DFT results

Compound  Space group  System  Functional  Relative change in the (0001) interplanar spacing [%]
InGa3P3As  R3m  -1% biaxial strain in the (0001) plane  DFT-HSE06  0.463
Pb2CdSn2S5  R-3m  -0.75% biaxial strain in the (0001) plane  DFT-r2SCAN  0.776
Mg2CdZn2Se5  R3m  +1% biaxial strain in the (0001) plane  DFT-r2SCAN  -0.716